Task: estimate the PW91 result for Cs₂MoNaF₆ (Fm3̄m, No. 225) (remark: other calculations of this phase find no net moment).
Answer: total magnetic moment per formula unit 3.0 μ_B

Task: estimate the r2SCAN meta-GGA result for Ba₂NiAlN₃ (C2/m, No. 12).
Answer: total magnetic moment per formula unit 0.00 μ_B

Task: estimate the r2SCAN meta-GGA result for ZnGaON (P3m1, No. 156).
Answer: total magnetic moment per formula unit 0.00 μ_B

Task: estimate the r2SCAN meta-GGA result for PdPtNi2 (P4/mmm).
Answer: total magnetic moment per formula unit 2.58 μ_B

Task: estimate the r2SCAN+D4 result for LiAg5Br6 (P3m1).
Answer: total magnetic moment per formula unit 0.00 μ_B

Task: estimate the r2SCAN meta-GGA result for Co₃WN₅ (C222₁, No. 20).
Answer: total magnetic moment per formula unit 0.00 μ_B

Task: estimate the r2SCAN+rVV10 result for Hg₇O₆F₂ (C2, No. 5).
Answer: total magnetic moment per formula unit 0.00 μ_B

Task: estimate the HSE06 hybrid DFT result for Ba3NbFe2S9 (P-3m1) (remark: another spin order may be lower).
Answer: total magnetic moment per formula unit 10.03 μ_B

Q: What does PBE+D2 give for brannerite-type copper metavanadate (C2/m, No. 12) (remark: not the ground state)?
A: The total magnetic moment per formula unit is 0.00 μ_B.

Task: estimate the r2SCAN meta-GGA result for Ag₄Cd₄Ga₃AlTe₆Se₆ (P2, No. 3).
Answer: total magnetic moment per formula unit 0.00 μ_B

Task: estimate the r2SCAN+rVV10 result for SnIr2O6 (Cmmm).
Answer: total magnetic moment per formula unit 0.00 μ_B

Task: estimate the r2SCAN meta-GGA result for Ba₂YPaO₆ (Fm3̄m, No. 225).
Answer: total magnetic moment per formula unit 0.00 μ_B

Task: estimate the r2SCAN meta-GGA result for Sr3LaV2O9 (P63/mmc) (remark: another spin order may be lower).
Answer: total magnetic moment per formula unit 1.01 μ_B

Task: estimate the r2SCAN0 result for verneite (Na₂Ca₃Al₂F₁₄).
Answer: total magnetic moment per formula unit 0.00 μ_B

Task: estimate the r2SCAN+rVV10 result for TlSbS₂ (thallium antimony sulfide) (R3̄m, No. 166).
Answer: total magnetic moment per formula unit 0.00 μ_B

Q: What does r2SCAN meta-GGA give for Ce₂Ru₂Sn (Cmmm, No. 65)?
A: The total magnetic moment per formula unit is 0.00 μ_B.

Task: estimate the r2SCAN+U result for BaNi₃O₆ (P3̄1m, No. 162).
Answer: total magnetic moment per formula unit 0.00 μ_B

Q: What does DFT (PBEsol) give for L10 PtNi (P4/mmm)?
A: The total magnetic moment per formula unit is 1.00 μ_B.

Task: estimate the r2SCAN0 result for low clinoenstatite magnesium metasilicate.
Answer: total magnetic moment per formula unit 0.00 μ_B

Task: estimate the r2SCANh result for monoclinic zinc tungstate.
Answer: total magnetic moment per formula unit 0.00 μ_B

Q: What does r2SCAN meta-GGA give for W₂BeB (Amm2, No. 38)?
A: The total magnetic moment per formula unit is 0.00 μ_B.

Q: What does r2SCAN meta-GGA give for Li₄TiS₃Br₂ (Imm2, No. 44)?
A: The total magnetic moment per formula unit is 0.00 μ_B.

Task: estimate the PBE+D3 result for trirutile nickel tantalate (remark: in its own antiferromagnetic order).
Answer: total magnetic moment per formula unit 0.00 μ_B

Task: estimate the r2SCANh result for Sr₆ScAl(BO₃)₆ (R3̄, No. 148).
Answer: total magnetic moment per formula unit 0.00 μ_B

Q: What does DFT (PBEsol) give for CoPt₃Ni₂ (P4/mmm, No. 123) (remark: another spin order may be lower)?
A: The total magnetic moment per formula unit is 4.21 μ_B.

Task: estimate the r2SCAN meta-GGA result for CuCr₂S₄ (copper thiochromite) (Fd3̄m, No. 227).
Answer: total magnetic moment per formula unit 5.11 μ_B

Task: estimate the r2SCAN meta-GGA result for SrCa(CO₃)₂ (R3̄, No. 148).
Answer: total magnetic moment per formula unit 0.00 μ_B

Task: estimate the r2SCAN+rVV10 result for BaGa2PaBr8 (P2/m).
Answer: total magnetic moment per formula unit 1.00 μ_B

Q: What does r2SCAN meta-GGA give for Ho2ReB6 (Pbam) (remark: 4f moments left out)?
A: The total magnetic moment per formula unit is 0.00 μ_B.

Q: What does LDA+U give for KGdTe2 (R-3m) (remark: other calculations of this phase find no net moment)?
A: The total magnetic moment per formula unit is 7.0 μ_B.

Q: What does r2SCAN meta-GGA give for La4RhGa (C2/c)?
A: The total magnetic moment per formula unit is 0.27 μ_B.

Task: estimate the r2SCAN meta-GGA result for NbAgCo4 (F-43m) (remark: doubtful).
Answer: total magnetic moment per formula unit 5.81 μ_B